First-principles data

Q: What does r2SCAN give for Sr$_{2}$CaRh$_{2}$ (space group No. 71)?
A: The mean Bader basin volume (Sr) is 21.5 Å³, the mean Bader basin volume (Ca) is 16.4 Å³ and the mean Bader basin volume (Rh) is 37.0 Å³.

Task: estimate the r2SCAN result for FeSn$_{2}$ (space group No. 225).
Answer: mean Bader basin volume (Fe) 15.1 Å³ and mean Bader basin volume (Sn) 25.1 Å³

Q: What does r2SCAN give for Tl$_{3}$In(AsO$_{4}$)$_{2}$ (space group No. 12)?
A: The mean Bader basin volume (Tl) is 27.1 Å³, the mean Bader basin volume (In) is 11.7 Å³, the mean Bader basin volume (As) is 7.6 Å³ and the mean Bader basin volume (O) is 15.0 Å³.

Task: estimate the r2SCAN result for Ba3CaZn3 (space group Cmcm).
Answer: mean Bader basin volume (Ba) 36.0 Å³, mean Bader basin volume (Ca) 23.8 Å³ and mean Bader basin volume (Zn) 41.6 Å³

Q: What does r2SCAN+U+rVV10 give for KMnSnCl$_{5}$ (space group No. 15)?
A: The mean Bader basin volume (K) is 22.8 Å³, the mean Bader basin volume (Mn) is 14.3 Å³, the mean Bader basin volume (Sn) is 22.4 Å³ and the mean Bader basin volume (Cl) is 35.7 Å³.

Q: What does r2SCAN+U+rVV10 give for K$_{6}$FeCl$_{8}$ (space group No. 71)?
A: The mean Bader basin volume (K) is 21.1 Å³, the mean Bader basin volume (Fe) is 11.5 Å³ and the mean Bader basin volume (Cl) is 34.9 Å³.

Task: estimate the r2SCAN+U result for CaFe2O2(AsO4)2 (space group C2/m).
Answer: mean Bader basin volume (Ca) 12.5 Å³, mean Bader basin volume (Fe) 7.0 Å³, mean Bader basin volume (As) 7.7 Å³ and mean Bader basin volume (O) 14.1 Å³

Task: estimate the r2SCAN+rVV10 result for Ti2TeS3 (space group Pm).
Answer: mean Bader basin volume (Ti) 9.2 Å³, mean Bader basin volume (Te) 33.5 Å³ and mean Bader basin volume (S) 26.2 Å³

Q: What does r2SCAN+rVV10 give for Rb4ScU3S8 (space group R-3m)?
A: The mean Bader basin volume (Rb) is 27.1 Å³, the mean Bader basin volume (Sc) is 11.0 Å³, the mean Bader basin volume (U) is 21.4 Å³ and the mean Bader basin volume (S) is 31.2 Å³.

Task: estimate the r2SCAN result for Ba4RhO (space group Cmcm).
Answer: mean Bader basin volume (Ba) 41.4 Å³, mean Bader basin volume (Rh) 46.6 Å³ and mean Bader basin volume (O) 18.9 Å³

Task: estimate the r2SCAN result for BaAu$_{10}$In$_{2}$ (space group No. 69).
Answer: mean Bader basin volume (Ba) 23.7 Å³, mean Bader basin volume (Au) 21.1 Å³ and mean Bader basin volume (In) 16.3 Å³

Q: What does r2SCAN+rVV10 give for C$_{12}$H$_{14}$N$_{2}$S$_{6}$ (space group No. 2)?
A: The mean Bader basin volume (C) is 8.9 Å³, the mean Bader basin volume (H) is 6.3 Å³, the mean Bader basin volume (N) is 10.3 Å³ and the mean Bader basin volume (S) is 26.6 Å³.

Q: What does r2SCAN give for PbC$_{4}$O$_{4}$ (space group No. 141)?
A: The mean Bader basin volume (Pb) is 22.4 Å³, the mean Bader basin volume (C) is 9.8 Å³ and the mean Bader basin volume (O) is 17.9 Å³.

Task: estimate the r2SCAN+rVV10 result for C16H11NO2 (space group P-1).
Answer: mean Bader basin volume (C) 10.0 Å³, mean Bader basin volume (H) 6.3 Å³, mean Bader basin volume (O) 16.1 Å³ and mean Bader basin volume (N) 16.4 Å³

Q: What does r2SCAN give for Ti$_{8}$Pt$_{7}$Al$_{15}$ (space group No. 44)?
A: The mean Bader basin volume (Ti) is 11.6 Å³, the mean Bader basin volume (Pt) is 34.0 Å³ and the mean Bader basin volume (Al) is 8.7 Å³.

Q: What does r2SCAN give for YAgSi (space group No. 189)?
A: The mean Bader basin volume (Y) is 15.6 Å³, the mean Bader basin volume (Ag) is 21.0 Å³ and the mean Bader basin volume (Si) is 23.4 Å³.